Simulation summary

At the r²SCAN level, a dilute Ta dopant in L12 AgCu$_{3}$ (remark: it replaces Ag) shows a ΔH$_{sol}$ at saturation of 0.71 eV and a volume change ΔV of 1.7 Å³ per solute atom.

At the r²SCAN level, a dilute Au dopant in NbP (niobium monophosphide) (space group I4$_{1}$md) (remark: it replaces Nb) shows a ΔH$_{sol}$ at saturation of 2.58 eV and a volume change ΔV of 3.7 Å³ per solute atom.

At the r²SCAN level, a dilute Mn solute in ZrFe4P2 (space group P42/mnm) (remark: it replaces Fe) shows a ΔH$_{sol}$ at saturation of 0.51 eV, a volume change ΔV of -0.5 Å³ per solute atom and an impurity magnetic moment of -2.7 μB.

At the r²SCAN level, a dilute S dopant in alpha-molybdenum digermanide (remark: it replaces Ge) shows a ΔH$_{sol}$ at saturation of 1.78 eV and a volume change ΔV of -1.9 Å³ per solute atom.

According to r²SCAN, a dilute Sb dopant in scandium germanide Sc$_{5}$Ge$_{3}$ (space group P6$_{3}$/mcm) (remark: it replaces Ge) has a ΔH$_{sol}$ at saturation of 0.14 eV and a volume change ΔV of 7.7 Å³ per solute atom.

According to r²SCAN, a dilute Sr solute on Ta's site in θ-TaN (space group P-6m2) has a ΔH$_{sol}$ at saturation of 5.44 eV and a volume change ΔV of 8.6 Å³ per solute atom.

According to r²SCAN, a dilute Pd dopant in barium iridium phosphide BaIrP (space group P2$_{1}$3) (remark: it replaces Ir) has a ΔH$_{sol}$ at saturation of -0.26 eV and a volume change ΔV of 2.8 Å³ per solute atom.

At the r²SCAN level, a dilute Co solute in Zr2TaRu5Si2 (space group P4/mbm) (remark: it replaces Ru) shows a ΔH$_{sol}$ at saturation of -0.05 eV, a volume change ΔV of -4.1 Å³ per solute atom and an impurity magnetic moment of 0.8 μB.

According to r²SCAN, a dilute In dopant in rocksalt titanium(III) nitride (space group Fm$\bar{3}$m) (remark: it replaces Ti) has a ΔH$_{sol}$ at saturation of 3.08 eV and a volume change ΔV of 6.7 Å³ per solute atom.

According to r²SCAN, a dilute Ag dopant in tetragonal pentatungsten trisilicide (remark: it replaces W) has a ΔH$_{sol}$ at saturation of 1.99 eV and a volume change ΔV of 2.8 Å³ per solute atom.

According to r²SCAN, a dilute P dopant in Ta$_{2}$N (tantalum heminitride) (space group P$\bar{3}$1m) (remark: it replaces N) has a ΔH$_{sol}$ at saturation of 2.67 eV and a volume change ΔV of 12.1 Å³ per solute atom.

According to r²SCAN, a dilute Al solute in Co2B (space group I4/mcm) (remark: it replaces Co) has a ΔH$_{sol}$ at saturation of 0.54 eV and a volume change ΔV of 1.9 Å³ per solute atom.

At the r²SCAN level, a dilute Si dopant in titanium vanadium nitride Ti$_{3}$VN$_{4}$ (space group Pm$\bar{3}$m) (remark: it replaces Ti) shows a ΔH$_{sol}$ at saturation of 2.08 eV and a volume change ΔV of -3.1 Å³ per solute atom.

According to r²SCAN, a dilute Sn dopant in half-Heusler BiNiZr (remark: it replaces Bi) has a ΔH$_{sol}$ at saturation of -0.43 eV and a volume change ΔV of -4.2 Å³ per solute atom.

According to r²SCAN, a dilute Cu dopant in Ni$_{3}$B (trinickel boride) (space group Pnma) (remark: it replaces Ni) has a ΔH$_{sol}$ at saturation of 0.18 eV and a volume change ΔV of 0.9 Å³ per solute atom.

At the r²SCAN level, a dilute Co dopant in Ti$_{3}$SiN$_{2}$ (space group P6$_{3}$/mmc) (remark: it replaces Si) shows a ΔH$_{sol}$ at saturation of 0.74 eV, a volume change ΔV of 0.8 Å³ per solute atom and an impurity magnetic moment of 1.4 μB.